Task: estimate the r2SCAN+U+rVV10 result for HoCoFeCl7 [#2] (remark: 4f levels left out).
Answer: calculated band gap 2.54 eV

Task: estimate the HSE06 result for C12H6N2S4 [#14].
Answer: calculated band gap 2.41 eV

Task: estimate the HISS result for NbVC(010) [#12] (9.0 Å thick film).
Answer: calculated band gap 0.00 eV

Task: estimate the PBEsol+DMFT result for Mn4CN [#43].
Answer: calculated band gap 0.00 eV

Q: What does HSE06 give for KTh2V3O12 [#15]?
A: The calculated band gap is 4.94 eV.

Q: What does HSE06 give for Ag2AlTi2S6 [C2/m]?
A: The calculated band gap is 1.28 eV.

Q: What does HSE12s give for HfNb2Sn(010) [#11] (3.6 Å thick film)?
A: The calculated band gap is 0.00 eV.

Task: estimate the r²SCAN result for cubic quadruple perovskite CaMn7O12.
Answer: calculated band gap 0.00 eV